Q: What does HSE06 give for NaNd2CuS4 (Cmcm, No. 63) (remark: 4f levels left out)?
A: The calculated energy band gap is 1.78 eV.

Q: What does PBEsol give for SrCaBi2O6 (R3) (-2.25% biaxial strain in the (10-10) plane)?
A: The calculated energy band gap is 2.00 eV.

Task: estimate the HSE06 result for Y6GeC2S3 (C2/m, No. 12).
Answer: calculated energy band gap 0.00 eV

Task: estimate the HISS result for Sr2MgZn (P4/mmm, No. 123) (+1.12% [100]/[001] shear strain).
Answer: calculated energy band gap 0.00 eV

Task: estimate the HSE06 result for Ba2CdBiSb (Cmc21, No. 36).
Answer: calculated energy band gap 0.77 eV

Experimentally, unstrained Bi2Sn2O7 (phase not stated) has an optical gap of 2.75 eV (Tauc plot, hydrothermal powder, UV-vis diffuse reflectance).
Q: What does HSE06 give for pyrochlore bismuth pyrostannate (Fd-3m, No. 227) (+1% equibiaxial strain in (110))?
A: The calculated energy band gap is 3.84 eV.

Task: estimate the r2SCAN+rVV10 result for La4SiPS2 (P2/m).
Answer: calculated energy band gap 0.00 eV

Task: estimate the HSE06 result for La15Ni8O32 (Cm, No. 8).
Answer: calculated energy band gap 0.00 eV